First-principles data

At the r²SCAN+U and HSE06 level, Al2 Fe1 O8 Te1 [Cmmm] shows a frequency of the most intense IR-active phonon of 507 cm^-1, a maximum IR mode intensity of 2987 km/mol, an IR intensity summed over all modes of 11732 km/mol and a largest ωLO among the polar modes of 875 cm^-1. According to DFT-r2SCAN, N5 Si3 Y1 [P212121] has a frequency of the most intense IR-active phonon of 852 cm^-1, a maximum IR mode intensity of 1368 km/mol, an IR intensity summed over all modes of 11571 km/mol and a largest ωLO among the polar modes of 1247 cm^-1. According to DFT-r2SCAN, As1 Be1 P1 Si1 [Cc] has a frequency of the most intense IR-active phonon of 541 cm^-1, a maximum IR mode intensity of 291 km/mol, an IR intensity summed over all modes of 1093 km/mol and a largest ωLO among the polar modes of 596 cm^-1. At the DFT-r2SCAN level, matlockite-type SmOCl shows a frequency of the most intense IR-active phonon of 358 cm^-1, a maximum IR mode intensity of 1132 km/mol, an IR intensity summed over all modes of 1715 km/mol and a largest ωLO among the polar modes of 563 cm^-1. According to DFT-r2SCAN, CaLaMgNbO6 [Cm] has a frequency of the most intense IR-active phonon of 277 cm^-1, a maximum IR mode intensity of 1623 km/mol, an IR intensity summed over all modes of 10642 km/mol and a largest ωLO among the polar modes of 775 cm^-1. At the DFT-r2SCAN level, LaCuO2 [P63/mmc] shows a frequency of the most intense IR-active phonon of 282 cm^-1, a maximum IR mode intensity of 1242 km/mol, an IR intensity summed over all modes of 2174 km/mol and a largest ωLO among the polar modes of 700 cm^-1. At the DFT-r2SCAN level, Ga1 O4 Sb1 [I41md] shows a frequency of the most intense IR-active phonon of 470 cm^-1, a maximum IR mode intensity of 1185 km/mol, an IR intensity summed over all modes of 4537 km/mol and a largest ωLO among the polar modes of 779 cm^-1. At the DFT-r2SCAN level, O8 P2 Sn1 Sr1 [C2/m] shows a frequency of the most intense IR-active phonon of 955 cm^-1, a maximum IR mode intensity of 2337 km/mol, an IR intensity summed over all modes of 8366 km/mol and a largest ωLO among the polar modes of 1214 cm^-1. According to r²SCAN and HSE06, Na3Cu(NO3)(P2O7)·3H2O [P21/m] has a frequency of the most intense IR-active phonon of 3405 cm^-1, a maximum IR mode intensity of 2635 km/mol, an IR intensity summed over all modes of 16712 km/mol and a largest ωLO among the polar modes of 3736 cm^-1. At the DFT-r2SCAN level, cubic RbMgF3 shows a frequency of the most intense IR-active phonon of 291 cm^-1, a maximum IR mode intensity of 587 km/mol, an IR intensity summed over all modes of 1136 km/mol and a largest ωLO among the polar modes of 507 cm^-1. At the DFT-r2SCAN level, Ca2Ge3O8 [C2/m] shows a frequency of the most intense IR-active phonon of 379 cm^-1, a maximum IR mode intensity of 2358 km/mol, an IR intensity summed over all modes of 8640 km/mol and a largest ωLO among the polar modes of 748 cm^-1. At the r²SCAN+U and HSE06 level, La4 Mg1 Mo2 O12 [P-1] shows a frequency of the most intense IR-active phonon of 578 cm^-1, a maximum IR mode intensity of 1869 km/mol, an IR intensity summed over all modes of 20215 km/mol and a largest ωLO among the polar modes of 737 cm^-1. At the DFT-r2SCAN level, Rb2Ti6O13 [C2/m] shows a frequency of the most intense IR-active phonon of 410 cm^-1, a maximum IR mode intensity of 6254 km/mol, an IR intensity summed over all modes of 37558 km/mol and a largest ωLO among the polar modes of 934 cm^-1. According to PBEsol+U, F5 O1 V3 [C2/m] has a frequency of the most intense IR-active phonon of 451 cm^-1, a maximum IR mode intensity of 672 km/mol, an IR intensity summed over all modes of 3624 km/mol and a largest ωLO among the polar modes of 564 cm^-1. According to DFT-r2SCAN, Al2 S2 Se2 Zn1 [C2] has a frequency of the most intense IR-active phonon of 417 cm^-1, a maximum IR mode intensity of 610 km/mol, an IR intensity summed over all modes of 2562 km/mol and a largest ωLO among the polar modes of 470 cm^-1. At the r²SCAN+rVV10 and r²SCAN level, chalcopyrite CdSnP2 [I-42d] shows a frequency of the most intense IR-active phonon of 311 cm^-1, a maximum IR mode intensity of 453 km/mol, an IR intensity summed over all modes of 1354 km/mol and a largest ωLO among the polar modes of 360 cm^-1. At the r²SCAN+U and HSE06 level, Co1 F8 Y2 [C2/m] shows a frequency of the most intense IR-active phonon of 377 cm^-1, a maximum IR mode intensity of 705 km/mol, an IR intensity summed over all modes of 3280 km/mol and a largest ωLO among the polar modes of 653 cm^-1. At the r²SCAN+U and HSE06 level, MnGa2F6 [C2/c] shows a frequency of the most intense IR-active phonon of 510 cm^-1, a maximum IR mode intensity of 473 km/mol, an IR intensity summed over all modes of 2247 km/mol and a largest ωLO among the polar modes of 634 cm^-1. At the r²SCAN+rVV10 and r²SCAN level, Ga1 Rb1 S2 [C2/c] shows a frequency of the most intense IR-active phonon of 307 cm^-1, a maximum IR mode intensity of 176 km/mol, an IR intensity summed over all modes of 959 km/mol and a largest ωLO among the polar modes of 398 cm^-1. According to DFT-r2SCAN, In2 O6 Zn3 [R3m] has a frequency of the most intense IR-active phonon of 310 cm^-1, a maximum IR mode intensity of 1849 km/mol, an IR intensity summed over all modes of 6159 km/mol and a largest ωLO among the polar modes of 742 cm^-1. According to DFT-r2SCAN, rhombohedral YOF [R-3m] has a frequency of the most intense IR-active phonon of 413 cm^-1, a maximum IR mode intensity of 629 km/mol, an IR intensity summed over all modes of 1691 km/mol and a largest ωLO among the polar modes of 601 cm^-1. At the DFT-r2SCAN level, Ba3Te4O11 [P-1] shows a frequency of the most intense IR-active phonon of 548 cm^-1, a maximum IR mode intensity of 1576 km/mol, an IR intensity summed over all modes of 10932 km/mol and a largest ωLO among the polar modes of 790 cm^-1. According to DFT-r2SCAN, Bi1 O3 Sr1 [R3] has a frequency of the most intense IR-active phonon of 248 cm^-1, a maximum IR mode intensity of 809 km/mol, an IR intensity summed over all modes of 3814 km/mol and a largest ωLO among the polar modes of 578 cm^-1. According to r²SCAN+U and HSE06, Zn2Mn3O8 [P63mc] has a frequency of the most intense IR-active phonon of 451 cm^-1, a maximum IR mode intensity of 5257 km/mol, an IR intensity summed over all modes of 11480 km/mol and a largest ωLO among the polar modes of 730 cm^-1. At the DFT-r2SCAN level, Al2 Ge1 La6 S14 [P3] shows a frequency of the most intense IR-active phonon of 252 cm^-1, a maximum IR mode intensity of 1213 km/mol, an IR intensity summed over all modes of 12073 km/mol and a largest ωLO among the polar modes of 495 cm^-1. At the DFT-r2SCAN level, double perovskite Sr2CdWO6 [P21/c] shows a frequency of the most intense IR-active phonon of 578 cm^-1, a maximum IR mode intensity of 1347 km/mol, an IR intensity summed over all modes of 10400 km/mol and a largest ωLO among the polar modes of 729 cm^-1. At the r²SCAN+rVV10 and r²SCAN level, MgHgTe2 [Pmn21] shows a frequency of the most intense IR-active phonon of 244 cm^-1, a maximum IR mode intensity of 205 km/mol, an IR intensity summed over all modes of 832 km/mol and a largest ωLO among the polar modes of 274 cm^-1. According to DFT-r2SCAN, B4 Ba1 O12 Sb2 [C2/c] has a frequency of the most intense IR-active phonon of 1355 cm^-1, a maximum IR mode intensity of 2560 km/mol, an IR intensity summed over all modes of 16355 km/mol and a largest ωLO among the polar modes of 1463 cm^-1. At the DFT-r2SCAN level, Ba1 Cr2 O8 Zn1 [R-3] shows a frequency of the most intense IR-active phonon of 907 cm^-1, a maximum IR mode intensity of 3782 km/mol, an IR intensity summed over all modes of 6565 km/mol and a largest ωLO among the polar modes of 988 cm^-1. According to r²SCAN+rVV10 and r²SCAN, P1 Sb1 Sr2 Zn1 [Cmc21] has a frequency of the most intense IR-active phonon of 209 cm^-1, a maximum IR mode intensity of 424 km/mol, an IR intensity summed over all modes of 1744 km/mol and a largest ωLO among the polar modes of 332 cm^-1. At the DFT-r2SCAN level, Ca1 N2 Sn1 [R-3m] shows a frequency of the most intense IR-active phonon of 348 cm^-1, a maximum IR mode intensity of 3742 km/mol, an IR intensity summed over all modes of 5263 km/mol and a largest ωLO among the polar modes of 621 cm^-1. According to r²SCAN+rVV10 and r²SCAN, Br3 Pr1 [P63/m] has a frequency of the most intense IR-active phonon of 128 cm^-1, a maximum IR mode intensity of 212 km/mol, an IR intensity summed over all modes of 520 km/mol and a largest ωLO among the polar modes of 190 cm^-1.